First-principles data

compound, space group, method, result
Cu2SnO5, P21/c, r2SCAN+rVV10, unit cell volume 657.9 Å³; number of formula units Z 8; volume per atom 10.28 Å³
Al2Cu, C2/m, EAM (force field), cell volume V 164.6 Å³; number of atoms in the cell 12; volume per atom 13.72 Å³